Formula & Symmetry & Functional & Result \\
\hline
V3MnO8 & Cm & r2SCAN & volume of the unit cell (24 atoms) 272.2 Å³ \\
CdAlSiAs3 & C2221 & r2SCAN+rVV10 & volume of the unit cell 558.7 Å³; number of atoms in the cell 24 \\
hexagonal ordered Hf$_{0.5}$Zr$_{0.5}$Fe$_{2}$ & #187 & PET-OMat-S (machine-learned potential) & volume of the unit cell 170.7 Å³; number of atoms in the cell 12 \\
ZnIn2SnP4 & I-42m & r2SCAN & volume of the unit cell 386.7 Å³; number of formula units Z 2 \\
ScHf5 & Cm & r2SCAN & volume of the unit cell 270.4 Å³; number of atoms in the cell 12; volume per atom 22.53 Å³ \\
rhombohedral GeSiCSn & #160 & MACE-MPA-0 (machine-learned potential) & volume of the unit cell (hexagonal axes, Z = 3) 226.2 Å³ \\
Cd2Zn2STe2Se & Pm & PET-OMAD-S (machine-learned potential) & volume of the unit cell (8 atoms) 216.9 Å³; volume per atom 27.11 Å³ \\
tetragonal PbF$_{3}$ & #139 & r2SCAN & volume of the unit cell 364.3 Å³; number of formula units Z 4 \\
antiperovskite Sr3SnO & Pm-3m & r2SCAN & volume of the unit cell 136.3 Å³; number of atoms in the cell 5; volume per atom 27.26 Å³ \\
orthorhombic cadmium tin arsenide & #43 & r2SCAN & volume of the unit cell (Z = 8) 909.9 Å³; volume per atom 28.43 Å³ \\
tetragonal Sc$_{4}$ZrN$_{5}$ & #87 & r2SCAN+rVV10 & volume of the unit cell 228.4 Å³; number of atoms in the cell 20; volume per atom 11.42 Å³ \\
monoclinic C$_{2}$HgN$_{2}$Se$_{2}$ & #14 & PET-MAD-S 1.6+D3(BJ) (machine-learned potential) & volume of the unit cell 298.3 Å³; number of atoms in the cell 14 \\
orthorhombic YNi$_{4}$CuP$_{3}$ & #63 & r2SCAN & volume of the unit cell 471.6 Å³; number of atoms in the cell 36 \\
monoclinic lanthanum tantalate & #13 & PBEsol & volume of the unit cell (Z = 2) 162.7 Å³; volume per atom 13.56 Å³ \\
hexagonal potassium chloride & #194 & PET-OMat-S (machine-learned potential) & volume of the unit cell (4 atoms) 159.6 Å³; volume per atom 39.89 Å³ \\
LaGaO3 & P63/mmc & HSE06 & volume of the unit cell (10 atoms) 141.0 Å³; volume per atom 14.10 Å³ \\